Simulation summary

crystal & space group & method & result \\
\hline
Na5ReO6 & C2/m & SevenNet-0 (machine-learned potential) & unit cell volume 299.5 Å³; number of atoms in the cell 24 \\
Zr6PdPt & #139 & r2SCAN meta-GGA & unit cell volume 330.9 Å³; number of formula units Z 2 \\
Ca2Ga4SO7 & #160 & DFT (PBEsol) & unit cell volume (hexagonal axes) 520.6 Å³; number of atoms in the cell 42 \\
double perovskite La2ZnTiO6 & - & HSEsol & unit cell volume 240.0 Å³; number of atoms in the cell 20 \\